- rhombohedral V<sub>3</sub>N<sub>2</sub> (R-3c, no. 167): r2SCAN unit cell volume (hexagonal axes, Z = 6) 291.5 Å³
- tetragonal CaV<sub>4</sub>CoInSi (P4/mbm, no. 127): r2SCAN unit cell volume 545.3 Å³, number of atoms in the cell 32
- tetragonal Sr<sub>2</sub>PtTiO<sub>6</sub> (I4/m, no. 87): r2SCAN unit cell volume 241.8 Å³, number of formula units Z 2
- tetragonal NaLuO<sub>2</sub> (I4<sub>1</sub>/amd, no. 141): PET-OMat-S (machine-learned potential) unit cell volume 206.2 Å³, number of atoms in the cell 16
- hexagonal carbon dioxide (P6<sub>3</sub>22, no. 182): r2SCAN+D3(BJ) unit cell volume 103.8 Å³, number of atoms in the cell 12
- orthorhombic SnSiO<sub>4</sub> (Cmmm, no. 65): LDA unit cell volume 116.1 Å³, number of formula units Z 2
- cubic MnFe<sub>7</sub> (Im-3m, no. 229): r2SCAN (remark: doubtful) unit cell volume (Z = 2) 193.8 Å³
- tetragonal Sr<sub>2</sub>CoMnO<sub>5</sub> (P4/mmm, no. 123): WC unit cell volume (9 atoms) 108.7 Å³
- baddeleyite-type NbNO: OFR2 unit cell volume (Z = 4) 127.6 Å³
- tetragonal In<sub>3</sub>P<sub>2</sub>As (P-4m2, no. 115): SCAN+rVV10 unit cell volume (Z = 2) 314.8 Å³
- orthorhombic Li<sub>2</sub>CdI<sub>4</sub> (Pnma, no. 62): r2SCAN+rVV10 unit cell volume 915.9 Å³, number of atoms in the cell 28, volume per atom 32.71 Å³
- monoclinic Pb<sub>3</sub>Hf<sub>2</sub>TiO<sub>9</sub> (Pm, no. 6): PBEsol unit cell volume (Z = 1) 203.3 Å³